Tl2CdPuSe4 (P2/m) was studied in r2SCAN+rVV10 shifted to the HSE06 gap, where its principal refractive index at 589 nm (18° from a) equals 2.98, its refractive index along the b axis at 589 nm equals 2.99 and its refractive index n for 589 nm light polarised at 36° to the c axis equals 3.23.
Within PET-OMAD-S (machine-learned potential), ordered W$_{0.5}$Mo$_{0.5}$Rh (Cmmm) is found to have a minimum optical phonon frequency ω$_{min}$ at the Γ point (imaginary modes negative) of 76.35 cm⁻¹.
V$_{2}$O$_{3}$F (Imma) (evaluated at temperature T = 300 K) was studied in r2SCAN+U, where its lattice thermal conductivity along the a axis equals 23 W/mK, its κ$_{L}$ along b equals 17 W/mK and its κ$_{L}$ along c equals 8.6 W/mK.
the calcium copper silicide CaCu$_{5}$Si$_{2}$ (Immm) was studied in r²SCAN, where its g(E$_{F}$) equals 0.36 per eV per atom.
Within HSE, the PbLaO$_{2}$Cl(010) surface (P2$_{1}$/m) (thickness t = 8.2 Å) is found to have a surface ionisation energy of 5.7 eV.
LiNbO3-type ZnGeO3 (R3c) was studied in HSEsol, where its calculated maximum gap around the Fermi energy equals 3.929 eV and its calculated highest occupied to lowest unoccupied eigenvalue gap equals 3.929 eV.
Within r²SCAN, Ti4GeSiN2 (P-6m2) is found to have a G of 108 GPa, a modulus of elasticity of 272 GPa, a Poisson coefficient of 0.26, a crystallographic density D$_{x}$ of 5.32 g/cc, a bulk modulus under hydrostatic loading of 184 GPa and a universal anisotropy factor A$_{U}$ of 0.35.
Within r²SCAN, the Nb-Cu-Zn compound NbCu$_{2}$Zn (P4/mmm) is found to have a bulk modulus B of 152 GPa.